Computed values

r2SCAN run on La₃ONSe₂ in C2/m, monoclinic, at 600 K finished: size of cubic forces relative to harmonic forces in per cent for classical thermal motion = 22, % of heat-carrying phonon scattering from 4ph processes = 17, coherences' conductivity κC as a percentage of total lattice thermal conductivity = 17
r2SCAN run on Pd₇MnAs₂Te₂ in I4/mmm, tetragonal finished: average Bader charge of Mn = 0.96 e, average Bader charge of Pd = -0.22 e, average Bader charge of As = 0.19 e, average Bader charge of Te = 0.11 e
r2SCAN+rVV10 run on ZnBeTe2 in Pmn21 finished: VB1–VB2 splitting = 0.11 eV
r2SCAN+rVV10 run on C₁₆H₁₅NO in P1, triclinic finished: ratio of bulk to shear moduli (K/G) = 2.54, longitudinal wave speed cL = 3.57 km/s, transverse acoustic velocity = 1.81 km/s, mean acoustic wave velocity = 2.03 km/s, Debye temperature θD = 292 K, theoretical minimum κL = 0.93 W/(m·K)
r2SCAN+rVV10 run on NaSnBr₃ (sodium tin bromide) in Cmc2₁, orthorhombic, sheet, 1 layer finished: directionally averaged hole effective mass (harmonic mean) = 0.987 m_0
r2SCAN run on CoGaGe in P4/nmm finished: phonon cutoff frequency = 307 cm⁻¹, phonon band centre = 179 cm⁻¹, Debye temperature from the mean lattice vibrational frequency = 344 K, width of the largest phonon bandgap = 0 cm⁻¹, ZPE = 33.3 meV atom⁻¹, specific heat capacity at constant volume cV (T = 298 K) = 0.348 J g⁻¹ K⁻¹
r2SCAN run on double perovskite RuLa₂NaO₆, at 300 K finished: lattice thermal conductivity along the a axis within a single 100 nm grain = 2.1 W/(m·K), lattice contribution to the thermal conductivity along b within one grain of size 100 nm = 2.0 W/(m·K), intragrain lattice thermal conductivity along c for a grain size of 100 nm = 2.1 W/(m·K)
AMSET without the carriers' screening of phonons (r2SCAN's bands fitted to HSE06's, with spin-orbit coupling) run on LiZr2RhIrCuSn2 in R3m finished: relative contribution of polar optical phonons to hole scattering in the pure crystal at 600 K = 95 %, thermoelectric power factor (PF) anisotropy ratio, best/worst axis, with hole doping optimized for the best axis (AMSET, T = 600 K) = 1.1, p-type PF_max (AMSET, best axis, 600 K) = 44.0 μW/(cm K²), hole conductivity σp from AMSET (10¹⁹ holes/cm³, 600 K) = 20 S/cm, μh (p = 10¹⁹ cm⁻³, 600 K, AMSET) = 12 cm2/V·s
r2SCAN + SOC run on SrHF in P4/nmm, tetragonal finished: magnitude of the valence-band spin splitting = 0.00 meV, α (VB spin splitting) = 0.00 eV Å, CB spin splitting = 0.00 meV, conduction-band spin-splitting constant α = 0.00 eV Å
HSE06 run on intermetallic Hf₃Zn in Pm3̄m, cubic finished: lowest zone-centre optic mode frequency (negative when imaginary) = 124.3 cm⁻¹
r2SCAN run on intermetallic Sr₆PdAg₅ in Cmmm, orthorhombic finished: N(EF) = 0.72 per eV per atom
r2SCAN run on La2Au3Zn4Ga in P-4m2 finished: La 5d partial density of states at the Fermi level per eV per La atom = 1.25, La 4f partial density of states at the Fermi level per eV per La atom = 0.13, Au 5d partial density of states at the Fermi level per eV per Au atom = 0.081, Zn 3d partial density of states at the Fermi level per eV per Zn atom = 0.010, Ga 4s partial density of states at the Fermi level per eV per Ga atom = 0.048, Ga 4p partial density of states at the Fermi level per eV per Ga atom = 0.54
r2SCAN+rVV10 run on rhombohedral Bi (0001)/tetragonal FePt (101) interface finished: ideal work of separation (W_sep) = 1.54 J m⁻², shortest interatomic distance across the interface = 2.76 Å, work function of Bi minus that of FePt = -0.46 eV
HSE06 run on Y₃GaS₂ (yttrium gallium sulfide) in Immm, orthorhombic finished: computed band-gap energy = 0.00 eV
r2SCAN run on ZrNiGe2 in P4/nmm finished: Zr 4d partial density of states at the Fermi level per eV per Zr atom = 0.86, Ni 3d partial density of states at the Fermi level per eV per Ni atom = 0.64, Ge 4s partial density of states at the Fermi level per eV per Ge atom = 0.021, Ge 4p partial density of states at the Fermi level per eV per Ge atom = 0.26
r2SCAN run on KAg₂YCl₆ (potassium silver yttrium chloride) in R3̄, rhombohedral, on the lattice of KAg2BiCl6 finished: static k value = 6.9
LDA run on Ti4MoIr5 in P4/mmm, (110) surface, 8.1 Å film (remark: doubtful: it includes the strain energy of another functional's geometry) finished: surface energy γ = 3.16 J m⁻²
r2SCAN run on intermetallic MnPtGa in P6̄m2, hexagonal finished: Ga 4p electron count per atom (filled states) = 2.5, occupied Ga 4p band centre relative to EF = -4.05 eV
r2SCAN+U+rVV10 run on Tl2Mn(SO4)2·6H2O in P21/c finished: C44 = 8.9 GPa, C55 = 13.4 GPa, C66 = 4.7 GPa, C15 = -6.2 GPa, C25 = -0.4 GPa, C35 = -3.3 GPa
r2SCAN run on YAgSe₂ (yttrium silver selenide) in P2₁2₁2₁, orthorhombic finished: E_hull = 10 meV atom⁻¹, cohesive energy = 4.44 eV/atom, density ρ = 5.91 g/cm3 [observed: density = 5.79 g/cm³ (orthorhombic, AgErSe2 type, X-ray density)]
r2SCAN run on intermetallic Sc₃MgPd₂ in P4/mmm, tetragonal finished: Sc 3d partial density of states at the Fermi level per eV per Sc atom = 0.79, Pd 4d partial density of states at the Fermi level per eV per Pd atom = 0.18
r2SCAN run on intermetallic La₆ZnAl₅ in Cmmm, orthorhombic finished: La 5d partial density of states at the Fermi level per eV per La atom = 0.67, La 4f partial density of states at the Fermi level per eV per La atom = 0.084, Zn 3d partial density of states at the Fermi level per eV per Zn atom = 0.010, Al 3p partial density of states at the Fermi level per eV per Al atom = 0.32
r2SCAN run on RbLuBeF₆ (rubidium lutetium beryllium fluoride) in P2₁/m, monoclinic finished: phonon cutoff frequency = 921 cm⁻¹, maximum longitudinal phonon frequency at the Gamma point = 921 cm⁻¹, phonon band centre = 306 cm⁻¹, Debye temperature from the mean lattice vibrational frequency = 588 K, width of the largest phonon bandgap = 142 cm⁻¹, ZPE = 57.0 meV atom⁻¹
HSE06 + SOC run on PtSi3As2 in P1, electrons finished: thermoelectric power (TEP) at 600 K with doping of 1e+18 per cubic centimetre = -511 μV/K, thermoelectric power (TEP) at 600 K with doping of 1e+19 per cubic centimetre = -322 μV/K, thermoelectric power (TEP) at 600 K with doping of 1e+20 per cubic centimetre = -174 μV/K, thermoelectric power (TEP) at 600 K with doping of 1e+21 per cubic centimetre = -54 μV/K
HSE06 run on Cs₂Fe₂Br₇ (cesium iron bromide) in Cm, monoclinic finished: computed band-gap energy = 2.12 eV
r2SCAN+U run on BaCoV2O8 in P-3 finished: Weiss temperature θW = 2.7 K
HSE06 + SOC run on Bi₃InO₇ (bismuth indium oxide) in C222₁, orthorhombic finished: intrinsic thermopower at 300 K with a scattering rate proportional to the density of states = -340 μV/K, intrinsic thermopower at 600 K with a scattering rate proportional to the density of states = -113 μV/K, intrinsic thermopower at 900 K with a scattering rate proportional to the density of states = 5 μV/K
r2SCAN run on intermetallic ZnLaAg₂ in R3̄m, rhombohedral, on the lattice of MgLaAg2 finished: computed band-gap energy = 0.00 eV
r2SCAN+rVV10 run on Na₂AgSb (sodium silver antimonide) in Cmcm, orthorhombic finished: Ag 4d electron count per atom (filled states) = 9.9, centroid of the occupied Ag 4d PDOS (E_VBM = 0) = -4.35 eV, Sb 5s electron count per atom (filled states) = 1.7, centroid of the occupied Sb 5s PDOS (E_VBM = 0) = -8.62 eV, Sb 5p electron count per atom (filled states) = 4.5, centroid of the occupied Sb 5p PDOS (E_VBM = 0) = -1.44 eV
r2SCAN run on α-Si₃N₄ in P31c, trigonal finished: electron effective mass in the ab plane = 0.84 m_0, me* along c = 0.84 m_0 [observed: Si3N4 (amorphous): electron mass = 0.5 m_e (film, approximate value)]
r2SCAN run on zircon-type ScPO4 in I41/amd finished: Fröhlich α (holes) = 4.37, polaronic binding energy of a hole = 383 meV, mean LO phonon frequency ωLO = 81 meV
r2SCAN run on Y3Pt2Zn9 in Immm finished: resistivity–mean free path product along the worst axis = 34.2 ×10⁻¹⁶ Ω m²